Computed values

KTlTe2 (space group I4/mcm)
functional: PET-OMAD-S+D3(BJ) (machine-learned potential)
volume of the conventional unit cell: 492.1 Å³
number of formula units Z: 4

Na2PtC2 (space group P-3m1)
functional: optB88-vdW
volume of the conventional unit cell: 92.30 Å³
number of atoms in the cell: 5
volume per atom: 18.46 Å³

ZnSiS3 (space group Cc)
functional: GGA-PBEsol
volume of the conventional unit cell: 406.5 Å³
number of atoms in the cell: 20

Cs3K2AgSb2 (space group R-3m)
functional: DFT-LDA
volume of the conventional unit cell (hexagonal axes, Z = 3): 906.3 Å³

wurtzite LiCl
functional: RPBE
volume of the conventional unit cell: 90.69 Å³
number of formula units Z: 2

Zn2Ga3MoO8 (space group P222_1)
functional: r²SCAN
volume of the conventional unit cell: 593.0 Å³
number of atoms in the cell: 56
volume per atom: 10.59 Å³

SnGeSe4 (space group Cmmm)
functional: MACE-MPA-0 (machine-learned potential)
volume of the conventional unit cell: 316.0 Å³
number of formula units Z: 2

Mg2SiO4 (space group Fd-3m)
functional: PBE+D3(BJ)
volume of the conventional unit cell: 527.3 Å³
number of atoms in the cell: 56
volume per atom: 9.416 Å³

Sc6PtCu5 (space group Cmmm)
functional: GGA-PBEsol
volume of the conventional unit cell: 399.8 Å³
number of formula units Z: 2

CuSi17As3 (space group Pm)
functional: r²SCAN
volume of the conventional unit cell (Z = 1): 434.7 Å³

La4PSbAs2 (space group Cmmm)
functional: GGA-PBEsol
volume of the conventional unit cell: 467.5 Å³
number of formula units Z: 2

MoSTe (space group R3m)
functional: r2SCAN+rVV10
volume of the conventional unit cell (hexagonal axes, 9 atoms): 193.5 Å³
volume per atom: 21.50 Å³

YCo4B4 (space group P4_2/n)
functional: r²SCAN
volume of the conventional unit cell: 180.0 Å³
number of atoms in the cell: 18

WTiSi (space group Pmmn)
functional: PET-MAD-S 1.6 (machine-learned potential)
volume of the conventional unit cell: 92.28 Å³
number of atoms in the cell: 6

MgGa2Ge2As2 (space group R-3m)
functional: r2SCAN+rVV10
volume of the conventional unit cell (hexagonal axes): 449.8 Å³
number of formula units Z: 3

SrBiCrTcO6 (space group R3)
functional: r2SCAN+U
volume of the conventional unit cell (hexagonal axes): 365.7 Å³
number of atoms in the cell: 30
volume per atom: 12.19 Å³

CdV2O4 (space group I4_1/a)
functional: r2SCAN+U
volume of the conventional unit cell (28 atoms): 330.4 Å³

SiC (space group Pnnm)
functional: r²SCAN
volume of the conventional unit cell: 251.0 Å³
number of formula units Z: 12
volume per atom: 10.46 Å³

La2FeRhGe4 (space group Amm2)
functional: r²SCAN
volume of the conventional unit cell: 319.1 Å³
number of atoms in the cell: 16

ClF3 (space group Pnma)
functional: r2SCAN+rVV10
volume of the conventional unit cell: 221.1 Å³
number of atoms in the cell: 16
volume per atom: 13.82 Å³

Sm2FeGe4 (space group Amm2)
functional: PET-OMat-S (machine-learned potential)
volume of the conventional unit cell: 284.6 Å³
number of formula units Z: 2

SrAgZn (space group P-62m)
functional: HSE12s
volume of the conventional unit cell: 234.9 Å³
number of atoms in the cell: 9
volume per atom: 26.10 Å³

ordered Mg0.125Zn0.875S0.625Se0.375 (space group P3m1)
functional: r2SCAN+rVV10
volume of the conventional unit cell: 333.7 Å³
number of atoms in the cell: 16
volume per atom: 20.85 Å³

VW3Ge2Si6 (space group Cm)
functional: PET-MAD-S 1.6 (machine-learned potential)
volume of the conventional unit cell (Z = 2): 325.5 Å³

Ce2US5 (space group Pnma)
functional: r²SCAN
volume of the conventional unit cell (32 atoms): 739.2 Å³

Na2YAcS4 (space group P2/m)
functional: r2SCAN+rVV10
volume of the conventional unit cell: 197.4 Å³
number of formula units Z: 1
volume per atom: 24.68 Å³

ScInGa2N4 (space group C2/m)
functional: HISS
volume of the conventional unit cell: 166.6 Å³
number of formula units Z: 2
volume per atom: 10.41 Å³

Mg3ZnCd2Se3Te3 (space group Cm)
functional: r²SCAN
volume of the conventional unit cell: 709.9 Å³
number of formula units Z: 2

Zr26RuO54 (space group Fm-3m)
functional: r²SCAN
volume of the conventional unit cell: 3538 Å³
number of formula units Z: 4

BaCaV2O7 (space group C2)
functional: PET-OMAD-S (machine-learned potential)
volume of the conventional unit cell: 353.1 Å³
number of atoms in the cell: 22
volume per atom: 16.05 Å³

Na2SO3 (space group P-3)
functional: HSE
volume of the conventional unit cell: 159.7 Å³
number of formula units Z: 2

ReSTe (space group F-43m)
functional: TM
volume of the conventional unit cell (Z = 16): 1009 Å³